When CeNa$_{6}$O$_{5}$ (space group I4mm) is calculated with r²SCAN, the formation energy is -2.01 eV per atom. We ran r2SCAN+rVV10 with HSE06 band edges on P vacancy in BaP4Te2 (space group Pnma) (site 4c at 0.38 0.25 0.12) (remark: further charges may be stable) and found that its E$_{ZPL}$ (hole capture, initial charge -1) is 0.97 eV, its structural relaxation energy after a defect of charge -1 captures a hole is 0.49 eV, its average vibrational quantum for hole capture by a center of charge -1 is 13 meV, its classical barrier for nonradiative hole capture in charge state -1 is 0.11 eV, its peak emission energy E$_{em}$ for hole capture at charge -1 (if radiative) is 0.47 eV and its emission bandwidth at 300 K for hole capture by a center of charge -1 is 0.38 eV. When Zr$_{4}$ZnN$_{5}$ (space group Pmm2) is calculated with r2SCAN-L, the density is 5.92 g cm⁻³ and the total density of states (TDOS) at E$_{F}$ is 0.21 per eV per atom. When Mn$_{2}$YGe$_{2}$ (space group I4/mmm) is calculated with HISS, the net magnetization is 1.62 μB/atom. When AlGa$_{2}$N$_{3}$ (space group Imm2) is calculated with r²SCAN, the peak center of the strongest Raman line is 673 cm^-1, the area percentage of the strongest Raman peak is 26, the scattering efficiency of the most intense Raman band is 30 ×10⁻⁹ per cm per sr, the Raman efficiency (total) is 120 ×10⁻⁹ per cm per sr and the directionally averaged high-frequency permittivity is 5.00. We ran r2SCAN+rVV10 shifted to the HSE06 gap on TiMn$_{2}$S$_{6}$ (space group C2/m) and found that its calculated absorption onset relative to the band gap is 0.13 eV, its optical absorption edge at 10 μm⁻¹ (direct transitions only) is 1.41 eV, its α$_{direct}$ at λ = 589 nm is 27 per μm and its ideal solar conversion efficiency of a 0.5 micron thick PV cell without phonon-assisted absorption is 23.9 %. When Mg$_{5}$CaP$_{4}$ (space group P$\bar{3}$m1) (T/K = 300) is calculated with r²SCAN, the wavenumber below which modes carry 50% of the heat in a polycrystal with 100 nm grains is 107 cm^-1 and the wavenumber below which modes carry 90% of the heat in a polycrystal with 100 nm grains is 267 cm^-1. When C$_{10}$H$_{8}$Cl$_{2}$CuN$_{2}$ (space group C2/c) is calculated with r2SCAN+rVV10, the density-of-states mass of conduction electrons is 9.4 mₑ, the effective density of states for electrons at T = 300 K is 7.2e+20 cm^-3, the spacing of the two lowest conduction bands in the spin channel of the CBM is 0.00 eV, the separation between E$_{c}$↑ and E$_{c}$↓ is 0.42 eV, the m$_{h}$* is 4.7 mₑ and the effective hole mass for density of states calculations is 3.5 mₑ. We ran DFT-LDA on GaPt$_{6}$Ge (space group I$\bar{4}$2m) (remark: doubtful: it includes the strain energy of another functional's geometry) and found that its formation energy is -0.41 eV per atom. We ran r2SCAN shifted to the HSE06 gap on OsBaRb$_{2}$O$_{4}$ (space group I$\bar{4}$) and found that its calculated absorption onset relative to the band gap is 0.37 eV, its optical absorption edge at 10 μm⁻¹ (direct transitions only) is 4.32 eV, its α$_{direct}$ at λ = 589 nm is 2.7 per μm and its ideal solar conversion efficiency of a 0.5 micron thick PV cell without phonon-assisted absorption is 12.0 %. We ran r2SCAN+rVV10 shifted to the HSE06 gap on HgTl$_{2}$Cl$_{3}$F (space group Immm) and found that its n$_{∞}$ is 2.05, its high-frequency dielectric constant is 4.20, its refractive index n (λ = 589 nm) is 2.13, its static electronic birefringence is 0.127, its birefringence Δn at 589 nm is 0.158 and its Abbe number V$_{d}$ is 17. When In$_{2}$Ca$_{2}$S$_{5}$ (space group P$\bar{3}$m1) is calculated with r2SCAN and r2SCAN+rVV10, the high-frequency dielectric constant is 5.06, the lattice contribution to the static dielectric constant is 5.80, the index of refraction (n) is 2.25, the birefringence δ is 0.009, the electronic zero-frequency reflectivity R(0) is 0.148 and the α$_{e}$ is 30.8 Å³ per formula unit. When BiLaO$_{4}$ (001) (space group C2/c) (t$_{film}$ = 8.3 Å) is calculated with BLYP, the E$_{vac}$ − E$_{VBM}$ is 5.60 eV. When NpCe$_{2}$Tl$_{3}$Se$_{6}$ (space group C2/m) is calculated with r2SCAN+rVV10, the m$_{e}$* is 13.00 mₑ. When AuNi$_{2}$Mn (space group I4/mmm) is calculated with r²SCAN, the density of states at the Fermi level with spin-orbit coupling is 0.61 per eV per atom. We ran DFT-LDA on GeSiC (space group I4$_{1}$md) (remark: doubtful: it includes the strain energy of another functional's geometry) and found that its formation energy is 0.41 eV per atom. When In$_{6}$YLa (space group P4/mmm) is calculated with r²SCAN, the spin polarization of the current (negative for minority spin) is 0.00 %, the smallest unscreened plasma frequency for any polarisation direction is 5.75 eV, the ħω_p (largest principal component) is 5.84 eV, the ρλ figure of merit is 12.9 10⁻¹⁶ Ω m², the minimum ρλ over the transport axes is 12.7 10⁻¹⁶ Ω m² and the ρλ along the worst axis is 12.9 10⁻¹⁶ Ω m². When Al$_{3}$AsSb$_{2}$ (space group Pmm2) is calculated with AM05, the m$_{e}$* is 0.14 mₑ. When TiMnRuAl (space group F-43m) is calculated with r²SCAN, the rigidity modulus is 62 GPa and the Young's modulus is 161 GPa. We ran r²SCAN on Ir$_{3}$TiHf$_{2}$ (space group Immm) and found that its avg. Im ε$_{inter}$ for λ from 800 to 2500 nm is 30. When Ga$_{5}$InN$_{6}$ (space group P3m1) is calculated with GGA-PBEsol, the frequency of the lowest Γ-point optical mode (negative values denote imaginary frequencies) is 59.67 cm^-1. We ran r²SCAN on Ga$_{5}$Rh$_{2}$Sr (space group Immm) and found that its formation energy is -0.60 eV per atom. When CB electrons in AlGa$_{3}$N$_{4}$ (space group Pm) is calculated with r2SCAN + spin-orbit coupling, the S at carrier concentration 1e+18 cm⁻³ and T = 600 K is -392 μV K⁻¹, the S at carrier concentration 1e+19 cm⁻³ and T = 600 K is -203 μV K⁻¹ and the S at carrier concentration 1e+20 cm⁻³ and T = 600 K is -66 μV K⁻¹. We ran SevenNet-l3i5 (machine-learned potential) on Zn$_{3}$CdMgO$_{5}$ (space group Imm2) (remark: without LO-TO splitting) and found that its highest-frequency Γ mode without LO–TO splitting is 551 cm^-1. When an In substitutional on Sn (next to 2 S and 4 Se) in Sn$_{2}$Pb$_{4}$S$_{3}$Se$_{3}$ (space group P1) (1 of 4 replaced) is calculated with HSE, the calculated energy gap between occupied and unoccupied states is 0.000 eV. When inverse spinel In$_{2}$MgS$_{4}$ (space group Imma) is calculated with r2SCAN+D4 (remark: in the model cell's axes, which needn't be the real crystal's), the elastic constant C$_{11}$ is 131 GPa, the elastic constant C$_{12}$ is 38.4 GPa, the elastic constant C$_{13}$ is 66.2 GPa, the elastic constant C$_{33}$ is 98.0 GPa, the elastic constant C$_{44}$ is 42.5 GPa and the elastic constant C$_{66}$ is 15.9 GPa. We ran r²SCAN on AuPb2 on GaN(0001) and found that its γ$_{int}$ is 1.44 J/m2. When U$_{3}$NaCs$_{3}$Se$_{8}$ (space group R$\bar{3}$m) is calculated with r2SCAN+rVV10, the μ$_{0M}$ is 0.14 T. When CB electrons in Ga$_{13}$Nb$_{5}$ (space group Cmmm) is calculated with r2SCAN + spin-orbit coupling (remark: The undoped crystal's own electrons and holes change the coefficient by 10 μV/K or more up to 10²¹ per cm³ at 300 K, up to 10²¹ at 600 K and up to 10²¹ at 900 K, and the second set's often at heavier doping and lower temperature too. Those values, of which some even have their sign reversed, hang on the overlap, and on giving electrons and holes the same relaxation time. HSE06 gives these bands no gap), the S at carrier concentration 1e+18 cm⁻³ and T = 300 K is 11 μV K⁻¹, the S at carrier concentration 1e+19 cm⁻³ and T = 300 K is 11 μV K⁻¹, the S at carrier concentration 1e+20 cm⁻³ and T = 300 K is 11 μV K⁻¹ and the S at carrier concentration 1e+21 cm⁻³ and T = 300 K is 10 μV K⁻¹. When PdRu$_{4}$Zr$_{5}$ (space group P4/mmm) is calculated with r²SCAN, the DOS at the Fermi level is 0.53 per eV per atom. When the Co interstitial in Al$_{7}$InN$_{8}$ (space group Cm) is calculated with r2SCAN, against HSE06's band edges, the position of the defect's donor level below E$_{CBM}$ is 0.89 eV, the ionisation energy of the defect's deepest level with respect to the closer band edge is 1.62 eV and the acceptor ionisation energy (E$_{A}$ − E$_{V}$) is 4.22 eV. When La12Ni6Au (space group Im-3) is calculated with r²SCAN, the R(450 nm) is 53 %, the R(550 nm) is 57 %, the R(633 nm) is 63 % and the R(650 nm) is 64 %.